Crystal & Space group & System & Functional & Remark & Result \\
\hline
uranium antimonide (USb) & Pm-3m, #221 & (110) face, film thickness 7.8 Å & MGGAC & - & net magnetic moment 1.52 μB/atom \\
potassium orthostannate (K$_{4}$SnO$_{4}$) & P-1, #2 & substitutional Al impurity at the Sn site, under the most favorable growth conditions for the defect & r2SCAN with HSE06 band edges & - & formation energy with Fermi level at valence band top (charge -1) 2.76 eV \\
amorphous boron yttrium aluminum oxide (Y/(B+Y+Al) = 0.32, Al/(B+Y+Al) = 0.18) & - & - & r2SCAN+rVV10 & a learned potential made the glass & electronic dielectric constant 2.95; static dielectric constant 9.20 \\
YCu$_{4}$Ge$_{2}$ & Cmmm, #65 & - & r2SCAN meta-GGA & - & elastic constant (C44) 68.7 GPa; elastic constant (C55) 40.0 GPa; elastic constant (C66) 68.5 GPa \\
Sc$_{4}$AsTe$_{4}$ & C2/m, #12 & - & DFT (PBEsol) & - & lowest optical phonon at the zone centre (negative if imaginary) 65.99 cm⁻¹ \\
Li2CdSnS4 & Pmn21 & Li on Sn's site & r2SCAN with HSE06 band edges & - & zero phonon line (electron capture at charge 0) 1.80 eV; relaxation energy (electron capture at charge 0) 0.47 eV; mean phonon energy (electron capture at charge 0) 41 meV; lower bound on the Huang Rhys factor (electron capture at charge 0) 11.6; classical barrier to nonradiative capture (electron capture at charge 0) 0.94 eV; emission peak if radiative (electron capture at charge 0) 1.33 eV \\
ScMg$_{2}$Pd$_{2}$Ga & Pmc2$_{1}$, #26 & - & r2SCAN meta-GGA & - & volume 18.0 Å³/atom \\
ordered Hf$_{0.5}$Zr$_{0.5}$InN$_{2}$ & Imma, #74 & - & r2SCAN meta-GGA & - & density of states within about 0.4 eV of the Fermi level 0.169 states/eV per atom; energy of mixing from HfInN2 and ZrInN2 in the P4/nmm structure -1.359 meV/atom \\
Ba$_{2}$LaSbO$_{6}$ & R-3, #148 & electrons as charge carriers & r2SCAN with spin–orbit coupling & - & Seebeck coefficient at 600 K (doping 1e+18 per cm³) -651 μV/K; Seebeck coefficient at 600 K (doping 1e+19 per cm³) -453 μV/K; Seebeck coefficient at 600 K (doping 1e+20 per cm³) -260 μV/K; Seebeck coefficient at 600 K (doping 1e+21 per cm³) -98 μV/K \\
Sc2CoIn & P4/mmm & -1% biaxial strain in the (100) plane & r2SCAN meta-GGA & - & net magnetic moment 0.24 μB/atom \\
Sr3Rh4Cu2 & C2/m & - & r2SCAN meta-GGA & - & theoretical band gap 0.00 eV \\
Y$_{2}$W$_{2}$O$_{9}$ & Pbcn, #60 & - & r2SCAN meta-GGA & - & distance to the next valence band 0.00 eV \\
Ag$_{2}$GeTeS$_{2}$ & Imm2, #44 & substitutional F impurity at the Te site & r2SCAN+rVV10 with HSE06 band edges & - & transition level above valence band (+1/0) 0.39 eV; transition level below conduction band (+1/0) 0.59 eV; transition level above valence band (0/-1) 0.61 eV; transition level below conduction band (0/-1) 0.37 eV \\
HfSiP & P4/nmm, #129 & - & r2SCAN meta-GGA & - & mean Bader charge (Hf) 1.73 e; mean Bader charge (Si) -0.56 e; mean Bader charge (P) -1.17 e \\
RbAgScCl$_{6}$ & C2, #5 & - & r2SCAN+rVV10 & - & field gradient Vzz (Rb) -2.14 ×10²¹ V/m²; field gradient's asymmetry (Rb) 0.19; quadrupole coupling size (Rb) 6.91 MHz; highest NQR line (Rb) 3.47 MHz; field gradient Vzz (Ag) -9.41 ×10²¹ V/m²; field gradient's asymmetry (Ag) 0.12 \\
Cs$_{2}$PdF$_{4}$ & P4/mmm, #123 & - & r2SCAN meta-GGA & - & theoretical band gap 2.31 eV \\